Computed values

r2SCAN+U predicts that Ba7Ca2Mn5O20 in R-3m has a computed band gap of 1.50 eV.